Simulation summary

We ran DFT (r2SCAN) on LaNiPtAl in R3m and found that its ρλ along the worst axis is 16.9 ×10⁻¹⁶ Ω m².
When orthorhombic Ru-Rh compound Ru₃Rh in Pmm2 is calculated with DFT (r2SCAN), the ρλ along the worst axis is 6.10 ×10⁻¹⁶ Ω m².
We ran DFT (r2SCAN) on hexagonal Ag-Ga compound AgGa in P6̄m2 and found that its ρλ along the worst axis is 10.7 ×10⁻¹⁶ Ω m².
We ran DFT (r2SCAN) on orthorhombic Zr-Zn-In compound Zr₆ZnIn₅ in Cmmm and found that its ρλ along the worst axis is 21.4 ×10⁻¹⁶ Ω m².